Computed values

## C12H12HgN6O8 (space group P-1)
r²SCAN+rVV10 results
number of electrons in occupied 2p states per N atom: 3.2
VBM-referenced center of mass of the occupied N 2p partial DOS: -5.71 eV
number of electrons in occupied 1s states per H atom: 0.6
VBM-referenced center of mass of the occupied H 1s partial DOS: -6.43 eV

## palladium nickel silicide PdNiSi2 (space group Pmn2_1)
DFT (r2SCAN) results
near-Fermi-level density of states (DOS, window half-width ≈ 0.2 eV): 0.284 states/eV per atom

## Pd(PO4)(OH) (space group P-1)
hybrid DFT (HSE06) results
calculated band-gap energy: 2.4 eV

## barium bismuth arsenide Ba4BiAs2 (space group I-42d)
r²SCAN+rVV10 results
abs. cross section per particle volume (small sphere in water, 400–700 nm): 11 μm²/μm³
abs. cross section per particle volume (small sphere in water, 700–1350 nm): 7.4 μm²/μm³

## AgSn2GeTe4 (space group P2/m)
r²SCAN+rVV10 results
resistivity–mean free path product along the worst axis: 36.3 ×10⁻¹⁶ Ω m²

## NaMo2O2Cl6 (space group C2/m)
r²SCAN+U+rVV10 results
enthalpy of formation: -1.5 eV atom⁻¹

## Nb4W3 (space group R-3m), (0001) surface, 13.0 Å film
hybrid DFT (HSE06) results
near-Fermi-level density of states (DOS, window half-width ≈ 0.2 eV): 0.626 states/eV per atom

## intermetallic Ca3Pd3Cu (space group Cmcm)
DFT (r2SCAN) results
interband part of Im ε(ω) at a photon energy of 3 eV: 7.6
interband part of Im ε(ω) at a photon energy of 5 eV: 4.8

## Bi2Se2S (space group R3m)
hybrid DFT (HSE06) results
calculated electronic band gap of a single layer: 1.58 eV

## Zr2TaNb5O12 (space group P1)
DFT-PBEsol results
lowest q = 0 optical phonon frequency ν_opt (minus sign if imaginary): 116.0 cm-1

## palladium aluminum silicide PdAl4Si (space group I4_1/amd), neutral aluminum monovacancy (VAl), relative to the pure elements, supercell of 48 atoms
PET-OMAD-S (machine-learned potential) results
ΔEf: 1.2 eV

## LaAu2GeSi (space group I4mm)
DFT (r2SCAN) results
magnitude of the Ge quadrupole coupling constant: 15.7 MHz
max. NQR freq. (Ge): 2.62 MHz
(Vxx − Vyy)/Vzz at the Si site: 0.00